With r²SCAN with HSE06 band edges, we obtain for As on Li's site in LiAsF6 [R-3] (in the growth that favours it most) (remark: further charges may be stable) a charge-state +2 formation energy (EF at the VB maximum) of -5.67 eV, a charge-state +1 formation energy (EF at the VB maximum) of -0.71 eV, a charge-state 0 formation energy (EF at the VB maximum) of 3.71 eV, a charge-state -1 formation energy (EF at the VB maximum) of 9.77 eV and a charge-state -2 formation energy (EF at the VB maximum) of 16.09 eV.

With dielectric-dependent PBE0, we obtain for the 4H-SiC–amorphous Al0.5Si0.5O1.5N0.17 interface (remark: a learned potential made the glass) a calculated electronic band gap of the insulating layer of 7.489 eV.

With r²SCAN+rVV10 with HSE06 band edges, we obtain for an O dopant on an As site (O_As) in rhombohedral As4 Ga4 Hg1 Se1 [R3m] (Wyck. 3a, frac. coords. 0 0 0.05) a (+1/−1) transition level above the valence band of 0.54 eV and a (+1/−1) transition level below the conduction band of 0.44 eV.

Calculations on a Li dopant on a Zn site (Li_Zn) in tetragonal As4 Be1 Sn2 Zn1 [I-4] with DD-RSH-CAM yield a (0/−1) acceptor level above the valence band of 0.03 eV and a (0/−1) acceptor level below the conduction band of 1.19 eV.

Experimentally, ZrS3 (P21/m) has a smallest direct gap of 2.57 eV (ZrSe3 type, single crystal, E perpendicular to b, optical absorption). With HSE06+D3, we obtain for monoclinic zirconium trisulphide (ZrS3) [P2_1/m] a calculated minimum direct energy gap of 2.01 eV.

With r²SCAN, we obtain for tetragonal Ag2 F8 In1 Na1 [I422] a minimum Ag–F interatomic distance of 2.10 Å, a minimum In–F interatomic distance of 2.20 Å and a minimum Na–F interatomic distance of 2.39 Å.

Calculations on trigonal C1 N2 O2 V2 [P-3m1] with r²SCAN yield a vib. free energy (50 K) of 96 meV/atom, a vib. free energy (100 K) of 95 meV/atom, a vib. free energy (200 K) of 90 meV/atom, a vib. free energy (298 K) of 78 meV/atom, a vib. free energy (600 K) of 10 meV/atom and a vib. free energy (1000 K) of -131 meV/atom.

With r²SCAN, we obtain for tetragonal Ge7 In1 Ti4 [I-4m2] a mean imaginary dielectric constant ε₂ due to interband transitions at wavelengths of 800 to 2500 nm of 38.